## orthorhombic CaGa2PtZn (#44)
DFT-r2SCAN results
principal component of the electric field gradient at the calcium site: 2.51 ×10²¹ V/m²
ηQ(Ca): 0.04
Ca NQCC (absolute value): 2.47 MHz
max. NQR freq. (Ca): 0.530 MHz
principal component of the electric field gradient at the zinc site: 2.66 ×10²¹ V/m²
ηQ(Zn): 0.39

## tetragonal BiHf2 (#139)
DFT-r2SCAN results
principal component of the electric field gradient at the hafnium site: -7.73 ×10²¹ V/m²
ηQ(Hf): 0.00
Hf NQCC (absolute value): 630 MHz
max. NQR freq. (Hf): 135 MHz
principal component of the electric field gradient at the bismuth site: 24.2 ×10²¹ V/m²
ηQ(Bi): 0.00

## monoclinic La8Rh3Ru2 (#12)
DFT-r2SCAN results
principal component of the electric field gradient at the ruthenium site: -4.93 ×10²¹ V/m²
ηQ(Ru): 0.14
Ru NQCC (absolute value): 54.8 MHz
max. NQR freq. (Ru): 16.4 MHz

## tetragonal CsK2O4Re (#82)
DFT-r2SCAN results
principal component of the electric field gradient at the cesium site: -2.34 ×10²¹ V/m²
ηQ(Cs): 0.00
Cs NQCC (absolute value): 0.194 MHz
max. NQR freq. (Cs): 0.042 MHz
principal component of the electric field gradient at the rhenium site: 72.1 ×10²¹ V/m²
ηQ(Re): 0.00

## triclinic C9H5ClN2OS (#2)
r2SCAN+rVV10 results
principal component of the electric field gradient at the oxygen site: 14.6 ×10²¹ V/m²
ηQ(O): 0.39
O NQCC (absolute value): 9.05 MHz
max. NQR freq. (O): 2.64 MHz
principal component of the electric field gradient at the sulfur site: -25.2 ×10²¹ V/m²
ηQ(S): 0.73

## monoclinic Ce2Cl6Rb (#15)
r2SCAN+U results
principal component of the electric field gradient at the rubidium site: -4.57 ×10²¹ V/m²
ηQ(Rb): 0.33
Rb NQCC (absolute value): 14.8 MHz
max. NQR freq. (Rb): 7.52 MHz

## tetragonal AsCrInO6 (#102)
r2SCAN+U results
principal component of the electric field gradient at the indium site: 5.80 ×10²¹ V/m²
ηQ(In): 0.62
In NQCC (absolute value): 108 MHz
max. NQR freq. (In): 17.5 MHz
principal component of the electric field gradient at the chromium site: -8.47 ×10²¹ V/m²
ηQ(Cr): 0.27

## monoclinic Cl9Nb3Rb2 (#12)
r2SCAN+rVV10 results
principal component of the electric field gradient at the rubidium site: -3.81 ×10²¹ V/m²
ηQ(Rb): 0.51
Rb NQCC (absolute value): 12.3 MHz
max. NQR freq. (Rb): 6.42 MHz

## monoclinic Br8KPuSr2 (#10)
r2SCAN+U results
principal component of the electric field gradient at the potassium site: -1.11 ×10²¹ V/m²
ηQ(K): 1
K NQCC (absolute value): 1.62 MHz
max. NQR freq. (K): 0.935 MHz
principal component of the electric field gradient at the strontium site: -2.17 ×10²¹ V/m²
ηQ(Sr): 0.58

## cubic At6Cs2KSc (#225)
r2SCAN+rVV10 results
principal component of the electric field gradient at the cesium site: 0.00 ×10²¹ V/m²
principal component of the electric field gradient at the potassium site: 0.00 ×10²¹ V/m²
principal component of the electric field gradient at the scandium site: 0.00 ×10²¹ V/m²
principal component of the electric field gradient at the astatine site: 37.5 ×10²¹ V/m²
ηQ(At): 0.00

## monoclinic C10H8CaCuO11 (#15)
r2SCAN+rVV10 results
principal component of the electric field gradient at the calcium site: -2.30 ×10²¹ V/m²
ηQ(Ca): 0.33
Ca NQCC (absolute value): 2.27 MHz
max. NQR freq. (Ca): 0.480 MHz
principal component of the electric field gradient at the copper site: -15.5 ×10²¹ V/m²
ηQ(Cu): 0.37

## monoclinic F4KRb2Tl (#10)
DFT-r2SCAN results
principal component of the electric field gradient at the potassium site: 0.59 ×10²¹ V/m²
ηQ(K): 0.14
K NQCC (absolute value): 0.855 MHz
max. NQR freq. (K): 0.429 MHz
principal component of the electric field gradient at the thallium site: 2.24 ×10²¹ V/m²
ηQ(Tl): 0.73

## tetragonal Nb2NiSn (#123)
DFT-r2SCAN results
principal component of the electric field gradient at the niobium site: -3.55 ×10²¹ V/m²
ηQ(Nb): 0.27
Nb NQCC (absolute value): 27.5 MHz
max. NQR freq. (Nb): 4.56 MHz
principal component of the electric field gradient at the nickel site: -2.73 ×10²¹ V/m²
ηQ(Ni): 0.00

## Ga7AlSb8 (F-43m)
r2SCAN+rVV10 results
principal component of the electric field gradient at the aluminum site: 0.00 ×10²¹ V/m²

## monoclinic GeMg8Pt2 (#12)
DFT-r2SCAN results
principal component of the electric field gradient at the germanium site: 2.97 ×10²¹ V/m²
ηQ(Ge): 0.93
Ge NQCC (absolute value): 14.1 MHz
max. NQR freq. (Ge): 2.18 MHz

## cubic Cl6Cs2LiSb (#225)
r2SCAN+rVV10 results
principal component of the electric field gradient at the cesium site: 0.00 ×10²¹ V/m²
principal component of the electric field gradient at the lithium site: 0.00 ×10²¹ V/m²
principal component of the electric field gradient at the antimony site: 0.00 ×10²¹ V/m²
principal component of the electric field gradient at the chlorine site: 11.1 ×10²¹ V/m²
ηQ(Cl): 0.00
Cl NQCC (absolute value): 21.9 MHz

## monoclinic Ca2Cu7Zn3 (#10)
DFT-r2SCAN results
principal component of the electric field gradient at the calcium site: 2.67 ×10²¹ V/m²
ηQ(Ca): 0.18
Ca NQCC (absolute value): 2.64 MHz
max. NQR freq. (Ca): 0.563 MHz

## orthorhombic Ba2S5SnZn (#36)
r2SCAN+rVV10 results
principal component of the electric field gradient at the zinc site: 6.41 ×10²¹ V/m²
ηQ(Zn): 0.54
Zn NQCC (absolute value): 18.9 MHz
max. NQR freq. (Zn): 5.40 MHz
principal component of the electric field gradient at the tin site: -11.8 ×10²¹ V/m²
ηQ(Sn): 0.32

## hexagonal Al3RhRu2Sc3 (#189)
DFT-r2SCAN results
principal component of the electric field gradient at the scandium site: 1.12 ×10²¹ V/m²
ηQ(Sc): 0.99
Sc NQCC (absolute value): 5.94 MHz
max. NQR freq. (Sc): 1.14 MHz
principal component of the electric field gradient at the ruthenium site: 6.82 ×10²¹ V/m²
ηQ(Ru): 0.00

## rhombohedral AgGaPt2Sc4 (#166)
DFT-r2SCAN results
principal component of the electric field gradient at the silver site: -1.04 ×10²¹ V/m²
ηQ(Ag): 0.00
principal component of the electric field gradient at the gallium site: -0.31 ×10²¹ V/m²
ηQ(Ga): 0.00
Ga NQCC (absolute value): 1.27 MHz
max. NQR freq. (Ga): 0.633 MHz

## monoclinic C17H17ClIN3O (#9)
r2SCAN+rVV10 results
principal component of the electric field gradient at the oxygen site: 17.8 ×10²¹ V/m²
ηQ(O): 0.78
O NQCC (absolute value): 11.0 MHz
max. NQR freq. (O): 3.02 MHz
principal component of the electric field gradient at the iodine site: 2.13 ×10²¹ V/m²
ηQ(I): 0.56

## tetragonal O6Ra2TiU (#139)
r2SCAN+U results
principal component of the electric field gradient at the radium site: -1.31 ×10²¹ V/m²
ηQ(Ra): 0.05
principal component of the electric field gradient at the titanium site: 2.95 ×10²¹ V/m²
ηQ(Ti): 0.02
Ti NQCC (absolute value): 17.6 MHz
max. NQR freq. (Ti): 3.78 MHz

## rhombohedral Ba2GeIr (#160)
r2SCAN+rVV10 results
principal component of the electric field gradient at the germanium site: 9.16 ×10²¹ V/m²
ηQ(Ge): 0.00
Ge NQCC (absolute value): 43.4 MHz
max. NQR freq. (Ge): 7.23 MHz

## hexagonal AgScZn (#194)
DFT-r2SCAN results
principal component of the electric field gradient at the zinc site: 9.19 ×10²¹ V/m²
ηQ(Zn): 0.00
Zn NQCC (absolute value): 27.1 MHz
max. NQR freq. (Zn): 8.14 MHz

## cubic Cr2Mo (#227)
DFT-r2SCAN results
principal component of the electric field gradient at the molybdenum site: 0.00 ×10²¹ V/m²
principal component of the electric field gradient at the chromium site: -1.90 ×10²¹ V/m²
ηQ(Cr): 0.00
Cr NQCC (absolute value): 6.88 MHz
max. NQR freq. (Cr): 3.44 MHz

## orthorhombic AsRhTe (#29)
DFT-r2SCAN results
principal component of the electric field gradient at the rhodium site: -4.39 ×10²¹ V/m²
ηQ(Rh): 0.13
principal component of the electric field gradient at the arsenic site: 19.7 ×10²¹ V/m²
ηQ(As): 0.08
As NQCC (absolute value): 148 MHz
max. NQR freq. (As): 74.1 MHz

## tetragonal AlGaIn2S4 (#82)
r2SCAN+rVV10 results
principal component of the electric field gradient at the gallium site: 4.79 ×10²¹ V/m²
ηQ(Ga): 0.00
Ga NQCC (absolute value): 19.8 MHz
max. NQR freq. (Ga): 9.90 MHz
principal component of the electric field gradient at the aluminum site: 2.07 ×10²¹ V/m²
ηQ(Al): 0.00

## monoclinic CrSeTe (#12)
r2SCAN+rVV10 results
principal component of the electric field gradient at the tellurium site: 14.5 ×10²¹ V/m²
ηQ(Te): 0.78
principal component of the electric field gradient at the selenium site: 6.10 ×10²¹ V/m²
ηQ(Se): 0.96

## monoclinic At2Cl3Rb6 (#12)
r2SCAN+rVV10 results
principal component of the electric field gradient at the astatine site: 7.98 ×10²¹ V/m²
ηQ(At): 0.01

## tetragonal Al8Mn4Tb (#139)
DFT-r2SCAN results
principal component of the electric field gradient at the manganese site: -3.09 ×10²¹ V/m²
ηQ(Mn): 0.47
Mn NQCC (absolute value): 24.7 MHz
max. NQR freq. (Mn): 7.11 MHz

## tetragonal NbOScZr2 (#123)
DFT-r2SCAN results
principal component of the electric field gradient at the oxygen site: -2.19 ×10²¹ V/m²
ηQ(O): 0.00
O NQCC (absolute value): 1.36 MHz
max. NQR freq. (O): 0.407 MHz

## monoclinic CsNaTe3Th (#11)
r2SCAN+rVV10 results
principal component of the electric field gradient at the cesium site: -3.05 ×10²¹ V/m²
ηQ(Cs): 0.18
Cs NQCC (absolute value): 0.253 MHz
max. NQR freq. (Cs): 0.054 MHz
principal component of the electric field gradient at the sodium site: 0.22 ×10²¹ V/m²
ηQ(Na): 0.21